Crystal & Space group & Case & Functional & Remark & Result \\
\hline
rutile GeO$_2$ & #136 & Sb–F complex (Sb$_{\mathrm{Ge}}$–F$_{\mathrm{O}}$) & HSE06 & - & metastable (2+/1+) double donor level above the valence band 3.45 eV; metastable (2+/1+) double donor level below the conduction band 0.29 eV; metastable (1+/0) donor level above the valence band 3.20 eV; metastable (1+/0) donor level below the conduction band 0.54 eV \\
Mg$_2$ZrNi$_9$ & #166 & - & r2SCAN + spin-orbit coupling & - & magnetocrystalline anisotropy constant -0.34 MJ/m³; E$_{MAE}$ -0.035 meV per magnetic atom; spin contribution to the magnetization 0.20 T \\
TiHf3B4 & Pmm2 & - & LDA & - & theoretical band gap 0.00 eV \\
VIrPtZn & #99 & - & r²SCAN & - & volume per atom 14.0 A^3/atom \\
Rb$_3$P$_{11}$ & #60 & - & r2SCAN+rVV10 & - & m*$_h$,∥c 7.3 m_e; m$_h$* along a 12 m_e; hole effective mass along b 14 m_e \\
K2SeF6 & P-3m1 & - & r²SCAN & - & distance to the convex hull 13 meV/atom; cohesive energy 3.44 eV per atom; mass density 3.35 g/cm³ \\
α-quartz SiO$_2$ & #154 & Mg–Al complex (Mg$_{\mathrm{Si}}$–Al$_{\mathrm{Si}}$) & PBE0 & the host may rearrange around Al_Si–Mg_Si(+2); the host may rearrange around Al_Si–Mg_Si(+1) & (2+/1+) double donor level above the valence band 0.61 eV \\
AgZnAl$_4$ & #12 & - & r²SCAN & - & orbital-resolved DOS at E$_F$ for Ag 4d (eV⁻¹ per Ag atom) 0.064; orbital-resolved DOS at E$_F$ for Zn 3d (eV⁻¹ per Zn atom) 0.012; orbital-resolved DOS at E$_F$ for Al 3p (eV⁻¹ per Al atom) 0.27 \\